r2SCAN+SOC run on LiAlGe (F-43m), electrons (remark: The undoped crystal's own electrons and holes change the coefficient by 10 μV/K or more up to 10¹⁸ per cm³ at 300 K, up to 10¹⁹ at 600 K and up to 10²⁰ at 900 K, and the second set's often at heavier doping and lower temperature too. Those values, of which some even have their sign reversed, hang on the gap, and on giving electrons and holes the same relaxation time. r2SCAN usually makes a gap too narrow. HSE06 gives these bands a gap of 0.35 eV) finished: thermopower S with 1e+18 carriers/cm³ at 900 K = 8 μV K⁻¹, thermopower S with 1e+19 carriers/cm³ at 900 K = -69 μV K⁻¹, thermopower S with 1e+20 carriers/cm³ at 900 K = -180 μV K⁻¹, thermopower S with 1e+21 carriers/cm³ at 900 K = -70 μV K⁻¹